When PtPoO₄ [Pbcn, No. 60] is calculated with r2SCAN+rVV10, the magnetic moment is 0.00 μB/formula unit. When AlBO₃ [C2/m, No. 12] is calculated with DFT (r2SCAN), the magnetic moment is 0.00 μB/formula unit. We ran DFT (r2SCAN) on Mn₃GeC [I4/mcm, No. 140] and found that its total magnetic moment per formula unit is 1.06 μB. We ran MS-B86bl on post-perovskite Fe₂O₃ [Cmcm, No. 63] (remark: other calculations of this phase find no net moment) and found that its net magnetic moment is 6.0 μB per formula unit. We ran DFT (r2SCAN) on Hg3ZnTe4 [I-42m] and found that its net magnetisation per formula unit is 0.00 μB. We ran r2SCAN+rVV10 on hexagonal perovskite Nb₄Ba₅O₁₅ and found that its magnetic moment is 0.00 μB per formula unit. When Tl3WBr8 [Cmc21] is calculated with r2SCAN+U+rVV10, the total magnetic moment per formula unit is 1.00 μB. When Mn2P [P-62m] is calculated with DFT-PBEsol, the magnetic moment is 3.53 μB per formula unit. When CoPt₂Ni₉ [P4/mmm, No. 123] is calculated with DFT (r2SCAN), the total magnetic moment is 9.65 μB per formula unit. When Ni7Ge [Fm-3m] is calculated with SCAN+rVV10, the total spin moment is 3.95 μB/formula unit. When IrPuRbO₆ [C2/m, No. 12] is calculated with r2SCAN+U, the magnetic moment is 0.78 μB/formula unit. We ran DFT-PBEsol on TaVO₂Se₂ [Cmmm, No. 65] and found that its total spin moment is 0.00 μB per formula unit. We ran HSE06+D3(BJ) on ErSBr [Pmmn, No. 59] (remark: another spin order may be lower) and found that its magnetic moment per formula unit is 3.0 μB. We ran r2SCAN+U on Tl3Pu2Br8 [C2/m] and found that its magnetic moment is 11.00 μB/formula unit. When Zn₃Cs₄F₁₀ [Cmce, No. 64] is calculated with DFT (r2SCAN), the total magnetic moment per formula unit is 0.00 μB. When Pd₂F₅ [C2, No. 5] is calculated with DFT (r2SCAN), the total magnetic moment is 0.00 μB/formula unit.